Simulation summary

Calculations on Cs2VCl4F2 (space group C2/m) with r²SCAN+rVV10 yield a total magnetic moment of 0.00 μB per formula unit.

Calculations on CoPt (space group Pm-3m) with r²SCAN+rVV10 (remark: another spin order may be lower) yield a total magnetic moment of 2.42 μB per formula unit.